{"compound": "tetragonal Cs2IrCl5F", "space_group": "I4mm", "method": "r2SCAN+rVV10", "Ir local moment [μ_B]": 0.47, "F local moment [μ_B]": 0.07}
{"compound": "Zr2CrN3", "space_group": "Immm", "system": "(001) surface, 9.3 Å film", "method": "PBEsol", "magnetic moment [μB per atom]": 0.49}